| compound | symmetry | case | theory | result |
|---|---|---|---|---|
| Nb₂MoRu₅B₂ (niobium molybdenum ruthenium boride) | P4/mbm, tetragonal | - | DFT (r2SCAN) | convex hull distance ΔE_hull 1 meV atom⁻¹; E_coh 6.66 eV/atom; density of states at the Fermi level 0.28 per eV per atom; bare Sommerfeld coefficient 6.6 mJ/(mol K²); mass density 10.27 g/cc |
| hexagonal Ni₃N | - | +1% (101̄0) biaxial strain | PBEsol+DMFT | Sommerfeld parameter γ 8.276 mJ/(mol K²) |
| intermetallic CeCdBi₂ | I4/mmm, tetragonal | - | r2SCAN+rVV10 | convex hull distance ΔE_hull 45 meV atom⁻¹; E_coh 3.24 eV/atom; density of states at the Fermi level 0.63 per eV per atom; bare Sommerfeld coefficient 5.96 mJ/(mol K²); mass density 9.65 g/cc; E_form (SOC) -0.535 eV/atom |
| LaMnNiGe₂ (lanthanum manganese nickel germanide) | I4̄m2, tetragonal | - | DFT (r2SCAN) | convex hull distance ΔE_hull 19 meV atom⁻¹; E_coh 4.58 eV/atom; density of states at the Fermi level 0.36 per eV per atom; bare Sommerfeld coefficient 4.20 mJ/(mol K²); mass density 7.18 g/cc |